DFT results

At the perturbation theory (r²SCAN) level, ordered Ba$_{0.2}$Ca$_{0.8}$Se (R-3m) (temperature: 300, bands: hse06, carriers: holes, doping: 19) shows an electronic permittivity, as AMSET was given it of 5.1.
At the perturbation theory (r²SCAN) level, Hg$_{2}$MoS$_{2}$Se$_{6}$W$_{3}$ (R-3m) shows an electronic permittivity, as AMSET was given it of 13.0.
At the perturbation theory (r²SCAN) level, Sb$_{2}$Zn (Pna2$_{1}$) (temperature: 900, bands: hse06, carriers: electrons, doping: 19) shows an electronic permittivity, as AMSET was given it of 12.8.
At the perturbation theory (r²SCAN) level, SbSn$_{2}$Te$_{2}$ (R3m) (temperature: 300, bands: hse06, carriers: electrons, doping: 19) shows an electronic permittivity, as AMSET was given it of 39.8.
At the perturbation theory (r²SCAN) level, Cu2Ga2TeSe3 (C2) (temperature: 900, bands: hse06, carriers: holes, doping: 19) shows an electronic permittivity, as AMSET was given it of 10.2.
According to perturbation theory (r²SCAN+U), AuCu$_{3}$O$_{2}$ (I4$_{1}$32) (temperature: 600, bands: hse06, carriers: electrons, doping: 19) has an electronic permittivity, as AMSET was given it of 7.4.
At the perturbation theory (r²SCAN) level, BCa$_{3}$O$_{3}$P (P6$_{3}$/mmc) shows an electronic permittivity, as AMSET was given it of 4.6.
At the perturbation theory (r²SCAN) level, zinc-blende AsGa (F-43m) (temperature: 300, bands: hse06, carriers: electrons, doping: 18) shows an electronic permittivity, as AMSET was given it of 11.6.